| formula | space group | observed | theory | remark | result |
|---|---|---|---|---|---|
| Nb$_5$Mo$_4$Zn | #123 | - | r2SCAN | - | unscreened plasma energy of the conduction electrons 5.07 eV; lowest of the three principal unscreened plasma energies 3.49 eV; ħω of the lowest plasmon 11.17 eV; −ε$_1$/ε$_2$ at 633 nm 0.16; solar absorptance at zero transmittance 35 %; visible light transmission (VLT) through a 10 nm film 16 % |
| D022 TaAl$_3$ | - | - | Meep, on r²SCAN | - | wire grid polarizer contrast ratio at 365 nm 42.5 dB; transmittance of the wire-grid polariser at a wavelength of 365 nm 65 % |
| β-Ga$_2$O$_3$/β-AlIn$_{0.5}$Ga$_{0.5}$O$_3$ heterostructure, coherently strained to (010)-oriented β-Al$_{0.25}$Ga$_{1.75}$O$_3$ | - | - | a dielectric-dependent hybrid+SOC | - | barrier height for electrons going from β-Ga$_2$O$_3$ to β-AlIn$_{0.5}$Ga$_{0.5}$O$_3$ 0.022 eV; calculated bandgap of β-Ga$_2$O$_3$ 5.107 eV; calculated bandgap of β-AlIn$_{0.5}$Ga$_{0.5}$O$_3$ 5.156 eV |
| Ca$_3$MnN$_4$ | #62 | - | r2SCAN | - | ΔH$_f$ -0.94 eV atom⁻¹ |
| (NH4)2Co(SO4)2·6H2O | P21/c | - | r²SCAN+U+rVV10 | - | electron effective mass m$_n$* (density of states) 23 m0; effective density of states in the conduction band at room temperature 2.8e+21 per cm³; CB1–CB2 separation within the CBM spin channel 0.00 eV; energy distance to the bottom of the conduction band of opposite spin 0.74 eV; m$_{dh}$* 17 m0; VB effective density of states at room temperature 1.8e+21 per cm³ |
| Mg$_3$Y$_2$Mn | #123 | - | r2SCAN | doubtful: it relaxed to a cell whose proportions differ from the given one's by over 8% | elastic constant C$_{13}$ 41.43 GPa; elastic constant C$_{33}$ 58.95 GPa; elastic constant C$_{44}$ 45.40 GPa; maximum local spin moment 4.431 μB; Poisson's ratio (Voigt–Reuss–Hill average) 0.265; polycrystalline longitudinal elastic wave velocity v$_l$ 4.767 km/s |
| monoclinic ZnAs$_2$ | - | formation enthalpy -0.11 eV/atom (298 K) | PBEsol | - | ΔH$_f$ -0.11 eV atom⁻¹ |
| CsTlPb$_2$Br$_6$ | #146 | - | r²SCAN+rVV10 | - | mean Bader charge on cesium atoms 0.87 e; mean Bader charge on thallium atoms 0.72 e; mean Bader charge on lead atoms 1.20 e; mean Bader charge on bromine atoms -0.67 e |